First-principles data

Formula  Symmetry  Theory  Result
Ba<sub>2</sub>(O<sub>2</sub>)F<sub>2</sub>  C2/m  r²SCAN+rVV10  pressure derivative of the average refractive index (dn/dP) 4.90 10⁻³ per GPa; max. stress optical coefficient (SOC) 7.4 per TPa; largest longitudinal-mode acousto-optic figure of merit 4.62 10⁻¹⁵ s³/kg; maximum Brillouin figure of merit n⁷p²/(ρv) 108.7 10⁻⁹ m² s/kg
KMgP  P4/nmm  r²SCAN+rVV10  pressure derivative of the average refractive index (dn/dP) -3.37 10⁻³ per GPa; max. stress optical coefficient (SOC) 15.29 per TPa; largest longitudinal-mode acousto-optic figure of merit 6.05 10⁻¹⁵ s³/kg; maximum Brillouin figure of merit n⁷p²/(ρv) 44.0 10⁻⁹ m² s/kg
NaTlB<sub>2</sub>S<sub>6</sub>  P1  r²SCAN+rVV10  pressure derivative of the average refractive index (dn/dP) 46.46 10⁻³ per GPa; max. stress optical coefficient (SOC) 35.26 per TPa; largest longitudinal-mode acousto-optic figure of merit 83.2 10⁻¹⁵ s³/kg; maximum Brillouin figure of merit n⁷p²/(ρv) 1367.8 10⁻⁹ m² s/kg
La<sub>2</sub>SeF<sub>4</sub>  R-3m  r2SCAN  pressure derivative of the average refractive index (dn/dP) 1.77 10⁻³ per GPa; max. stress optical coefficient (SOC) 8.6 per TPa; largest longitudinal-mode acousto-optic figure of merit 1.69 10⁻¹⁵ s³/kg; maximum Brillouin figure of merit n⁷p²/(ρv) 42.2 10⁻⁹ m² s/kg
K<sub>2</sub>IrTlH<sub>6</sub>  Fm-3m  r²SCAN+rVV10  pressure derivative of the average refractive index (dn/dP) 59.46 10⁻³ per GPa; max. stress optical coefficient (SOC) 52.76 per TPa; largest longitudinal-mode acousto-optic figure of merit 262.51 10⁻¹⁵ s³/kg; maximum Brillouin figure of merit n⁷p²/(ρv) 5984 10⁻⁹ m² s/kg
Tl<sub>4</sub>CdI<sub>6</sub>  P4/mnc  r²SCAN+rVV10  pressure derivative of the average refractive index (dn/dP) 87.66 10⁻³ per GPa; max. stress optical coefficient (SOC) 68.3 per TPa; largest longitudinal-mode acousto-optic figure of merit 371.62 10⁻¹⁵ s³/kg; maximum Brillouin figure of merit n⁷p²/(ρv) 1669.4 10⁻⁹ m² s/kg
Tl<sub>3</sub>BaInI<sub>6</sub>  I4mm  r²SCAN+rVV10  pressure derivative of the average refractive index (dn/dP) 62.00 10⁻³ per GPa; max. stress optical coefficient (SOC) 87 per TPa; largest longitudinal-mode acousto-optic figure of merit 152.64 10⁻¹⁵ s³/kg; maximum Brillouin figure of merit n⁷p²/(ρv) 1371.4 10⁻⁹ m² s/kg
mercury(II) chromate (HgCrO<sub>4</sub>)  Cmcm  r²SCAN+rVV10  pressure derivative of the average refractive index (dn/dP) 22.51 10⁻³ per GPa; max. stress optical coefficient (SOC) 82.73 per TPa; largest longitudinal-mode acousto-optic figure of merit 48.69 10⁻¹⁵ s³/kg
Cs3HgCl5  I4/mcm  r2SCAN  pressure derivative of the average refractive index (dn/dP) 44.17 10⁻³ per GPa; max. stress optical coefficient (SOC) 7.41 per TPa; largest longitudinal-mode acousto-optic figure of merit 34.55 10⁻¹⁵ s³/kg; maximum Brillouin figure of merit n⁷p²/(ρv) 256.5 10⁻⁹ m² s/kg
Cs3Ge3BrCl8  Cm  r²SCAN+rVV10  pressure derivative of the average refractive index (dn/dP) 150.83 10⁻³ per GPa; max. stress optical coefficient (SOC) 97.72 per TPa; largest longitudinal-mode acousto-optic figure of merit 799 10⁻¹⁵ s³/kg; maximum Brillouin figure of merit n⁷p²/(ρv) 7569.7 10⁻⁹ m² s/kg
barium hydride nitride (Ba<sub>2</sub>NH)  P-3m1  r²SCAN+rVV10  pressure derivative of the average refractive index (dn/dP) 37.25 10⁻³ per GPa; max. stress optical coefficient (SOC) 110.42 per TPa; largest longitudinal-mode acousto-optic figure of merit 103.2 10⁻¹⁵ s³/kg; maximum Brillouin figure of merit n⁷p²/(ρv) 2234.5 10⁻⁹ m² s/kg
lanthanum(III) iodide (LaI<sub>3</sub>)  P6<sub>3</sub>/m  r²SCAN+rVV10  pressure derivative of the average refractive index (dn/dP) 45.60 10⁻³ per GPa; max. stress optical coefficient (SOC) 14.27 per TPa; largest longitudinal-mode acousto-optic figure of merit 73 10⁻¹⁵ s³/kg; maximum Brillouin figure of merit n⁷p²/(ρv) 781.2 10⁻⁹ m² s/kg